Simulation summary

CaBiO3 (P21/c)
functional: DFT-HSE06
total spin moment: 0.00 μB/formula unit

LiTaF$_6$ (P4$_2$/m, #84)
functional: DFT-r2SCAN
magnetic moment per formula unit: 0.00 μB